[r²SCAN] K2UO3(O2) (Immm), element: O: average screening-induced shift of the oxygen 1s level = 1.44 eV
[G₀W₀@r2SCAN (with r2SCAN's spin-orbit coupling added)] RbTaF6 (rubidium tantalum fluoride) (P4_2/mcm): calculated Eg^dir (G0W0+SOC) = 11.23 eV, calculated energy difference between the lowest direct and fundamental quasiparticle gaps (G₀W₀ including spin–orbit coupling) = 0.00 eV
[r²SCAN] Ce-Mg-Co compound Ce2Mg3Co2 (Cmmm): mass per unit volume = 5.33 g/cm³, E_compound − E_competing phases = 50 meV atom⁻¹, cohesive energy (E_coh) = 3.29 eV/atom, density of states at the Fermi level = 0.54 per eV per atom
[r²SCAN] perovskite-type LaRh3B: mass per unit volume = 9.86 g/cm³, E_compound − E_competing phases = -38 meV atom⁻¹, cohesive energy (E_coh) = 6.02 eV/atom, density of states at the Fermi level = 0.57 per eV per atom
[r2SCAN+rVV10] NaTaO2(OH)2 (Fdd2): rigidity modulus = 59 GPa, Young's modulus = 151 GPa
[PBEsol] CsCl-type LuCd (Pm-3m): volume = 23.6 A^3/atom
[r²SCAN] Li-Cd-Pb compound Li2CdPb (Fm-3m), In on the Cd site (InCd), 1 in 8: cell length a = 6.803 Å, average of the 8 shortest interatomic distances from the doping site = 2.982 Å, change in average atomic volume = 0.369 %
[r²SCAN] Mo2NiB2H (P4/mbm): calculated energy gap = 0.00 eV
[r²SCAN] Cs-Bi compound CsBi2 (P-3m1), no spin: mass per unit volume = 6.44 g/cm³, cohesive energy (E_coh) = 2.07 eV/atom, density of states at the Fermi level = 0.687 per eV per atom
[r²SCAN] hexagonal Na3Sb (P6_3/mmc): calculated energy gap = 0.99 eV; vs experimental value: band gap = 1.1 eV (hexagonal, n-type photocathode)
[r²SCAN] CrThS3 (chromium thorium sulfide) (P2_1/m): mass per unit volume = 6.05 g/cm³, E_compound − E_competing phases = 26 meV atom⁻¹, cohesive energy (E_coh) = 5.39 eV/atom
[PBEsol+DMFT at 600 K, paramagnetic] K2FeO3 (potassium iron oxide) (Cmcm), double counting: following, kelvin: 600: PM-phase electronic gap within DMFT = 0.4 eV, maximum persistent local magnetic moment along one axis in the paramagnetic state (DMFT) = 3.7 μ_B, largest single-axis instantaneous local moment from dynamical mean-field theory = 3.86 μ_B
[r²SCAN] Ba4N2Se (P2/m): magnetic moment per atom = 0.00 Bohr magnetons per atom
[EAM (force field)] Co-Cu-Al compound CoCuAl2 (Fm-3m): volume = 13.3 A^3/atom
[r²SCAN] K2NiF6 (potassium nickel fluoride) (Fm-3m): mass per unit volume = 3.21 g/cm³, cohesive energy (E_coh) = 3.79 eV/atom
[PBEsol] Ti-Mo-Ru compound Ti2MoRu (P4/mmm): E_f = -0.42 eV/atom
[r²SCAN] PdSe2I (Pmma): volume = 25.2 A^3/atom
[r2SCAN+U+rVV10] CrTiO3 (chromium titanium oxide) (Ibca): largest atomic magnetic moment = 2.51 μ_B, μ0M = 0.89 T, E(lowest non-FM order) − E(FM) = 9.7 meV per magnetic atom
[PBEsol] Au-Ni-Pd-Sn compound AuNiPdSn (P3m1): E_f = -0.07 eV/atom
[r²SCAN] NaAuO (sodium gold oxide) (I4/mmm): high-frequency dielectric constant ε∞ (r2SCAN) = 4.70
[PBE+D3(BJ)] zinc-blende BP, -1.5% biaxial strain in the (111) plane: hole effective mass (harmonic mean over directions) = 0.292 m_e, strain energy = 7.559 meV atom⁻¹, average of the two in-plane principal stresses (tension taken as positive) = -7.120 GPa
[PBE] Li2MoO4 (lithium molybdenum oxide) (Cmcm): magnetic moment per atom = 0.00 Bohr magnetons per atom
[r²SCAN] Pt-Ga compound Pt5Ga3 (Cmmm): mass per unit volume = 16.53 g/cm³, E_compound − E_competing phases = 23 meV atom⁻¹, cohesive energy (E_coh) = 5.20 eV/atom, density of states at the Fermi level = 0.32 per eV per atom
[r²SCAN] Mn4Fe4Co7Si5 (manganese iron cobalt silicide) (R3m): magnetic moment per atom = 1.21 Bohr magnetons per atom
[r²SCAN] BaCo2Ge2O7 (C2/c): calculated direct band gap = 1.72 eV
[PBEsol, Reuss's bound at 300 K] Ca4Sb3 (calcium antimonide) (I-43d): PBEsol Reuss bulk modulus KR at 300 K = 39.1 GPa
[r2SCAN+rVV10] Ti-Ta compound Ti2Ta3 (R-3m): E_f = 0.07 eV/atom
[r2SCAN+rVV10] CsLiTiSe3 (cesium lithium titanium selenide) (Cmc2_1): volume = 26.2 A^3/atom
[PBE] BeO (P42/mnm): mass per unit volume = 2.85 g/cm³, E_compound − E_competing phases = 11 meV atom⁻¹, cohesive energy (E_coh) = 6.15 eV/atom; vs experimental value: density = 2.69 g/cm³ (beta, tetragonal); BeO (P63mc): cohesive energy = 283 kcal/mol (four-coordinate structure)
[PBE] KNiIO6 (P-6c2), no spin: mass per unit volume = 3.93 g/cm³, cohesive energy (E_coh) = 3.59 eV/atom
[r²SCAN] CdFe2O4 (cadmium iron oxide) (R3m): volume = 11.8 A^3/atom
[r²SCAN] Li2MgZrO4 (I-4m2): magnetic moment per atom = 0.00 Bohr magnetons per atom